Computed values

Q: What does PBEsol + SOC give for Heusler Au₂InY in Fm-3m?
A: The electron-phonon resistivity at 300 K is 26.0 micro-ohm cm.

Task: estimate the r2SCAN+rVV10 result for DyPr₂Te₆Tl₃ in C2/m (remark: 4f levels left out).
Answer: energy above hull (E_hull) 3 meV/atom, crystal density 7.10 g/cm³ and energy of formation including the spin-orbit interaction -1.207 eV atom⁻¹

Task: estimate the r2SCAN+rVV10 result for BaCd2SbP in P3m1.
Answer: L* value 71, a* 2, CIE b* 1 and C*ab 2

Task: estimate the r2SCAN+rVV10 result for LaSe₂Tl in R-3m.
Answer: bulk/shear modulus ratio 1.91, longitudinal sound velocity vL 3.26 km s⁻¹, vt 1.81 km s⁻¹, average sound velocity 2.02 km s⁻¹, Debye temperature 190 K and κ_min 0.38 W m⁻¹ K⁻¹

Task: estimate the HSE06 result for FeO₈P₂V in P1.
Answer: calculated energy band gap 2.11 eV

Q: What does r2SCAN give for P₂RhSi₃ in P1?
A: The Si–P nearest-neighbor distance is 2.25 Å, the first-neighbor distance r(Si–Si) is 2.31 Å and the Rh–Si nearest-neighbor distance is 2.35 Å.

Q: What does r2SCAN+rVV10 give for Br₄Cs₂I₂Pa in C2/m?
A: The electron band mass is 9.10 m_0.

Q: What does r2SCAN give for La₄O₈Si in Pnma?
A: The per-atom electron population of the occupied La(5d) states is 1.1, the band center ε_5d − E_VBM of occupied La states is -1.97 eV, the per-atom electron population of the occupied La(4f) states is 0.2, the band center ε_4f − E_VBM of occupied La states is -1.08 eV, the per-atom electron population of the occupied Si(3p) states is 0.9 and the band center ε_3p − E_VBM of occupied Si states is -3.85 eV.

Q: What does r2SCAN give for the S-N pair (S(N)–Nᵢ) in AlN (aluminium nitride) (remark: S_N–N_i(+4) has rearranged away from the named sites; S_N–N_i(+4) may not be converged)?
A: The pairing energy for (S(N)–Nᵢ)•••• formed from S(N)• + Nᵢ••• (energy released on pairing) is -0.77 eV.

Task: estimate the r2SCAN result for CuYZr in P4/nmm.
Answer: formation energy from the elements -0.10 eV atom⁻¹

Q: What does r2SCAN give for As₁₀Be₁₀Mn₄Yb in C2/m?
A: The compression modulus is 83 GPa.

Task: estimate the PBEsol result for Eu2Rh2Al8SiGe3 in I4mm (at 4 GPa).
Answer: calculated energy band gap 0.00 eV

Task: estimate the revPBE+D3 result for FeSi₂ (iron disilicide) in Cmce.
Answer: net spin moment 0.00 μB/atom

Q: What does PBEsol give for K₂Li₂SeTe in P4mm?
A: The formation energy from the elements is -1.13 eV atom⁻¹.

Task: estimate the r2SCAN+rVV10 result for a two-dimensional (2D) nanosheet of GeO (germanous oxide) in Pca2₁ (2 layers).
Answer: cleavage energy Ecl 0.36 J m⁻²

Task: estimate the r2SCAN result for AlBa₂Ga₃Zn₄ in P-4m2.
Answer: elastic modulus c11 106 GPa, elastic modulus c12 13.1 GPa, elastic modulus c13 38.9 GPa, elastic modulus c33 82.5 GPa, elastic modulus c44 46.3 GPa and elastic modulus c66 26.6 GPa

Task: estimate the r2SCAN result for SiTi₂(010) in Immm.
Answer: surface energy 1.95 J m⁻²

Task: estimate the r2SCAN result for the N-Sn pair (N(Si)–Sn(Si)) in Si (elemental silicon).
Answer: donor level (+/0) above Ev 0.42 eV and acceptor level (0/-) above Ev 0.71 eV

Task: estimate the r2SCAN result for CsK₂O₄Re in I-4.
Answer: effective mass of holes in the a–b plane 8.3 m_0 and mh* along c 14 m_0

Q: What does r2SCAN give for ErKO₂ in R-3m (at 600 K)?
A: The frequency below which phonons contribute 50% of κL in 100 nm grains is 101 cm⁻¹ and the frequency below which phonons contribute 90% of κL in 100 nm grains is 174 cm⁻¹.

Q: What does r2SCAN give for Fe₃Sb₂Ti₂ in R3m (at 300 K)?
A: The third-order anharmonic force in classically sampled thermal configurations as a percent of the harmonic force is 15, the four-phonon scattering as a percentage of all scattering of heat-carrying phonons is 3 and the coherence contribution to lattice thermal conductivity in percent is 1.

Q: What does r2SCAN+U give for Li₄Mn₃O₉Sn₂ in P6₃cm?
A: The calculated energy band gap is 1.45 eV.

Q: What does r2SCAN+D3(BJ) give for HfSe₆TaZr in R3?
A: The cell volume per atom is 24.0 A^3/atom.

Task: estimate the HSE06 result for Ba₂LaS₆Ta in R-3 (remark: without LO-TO splitting).
Answer: highest Γ-point phonon frequency 426 cm⁻¹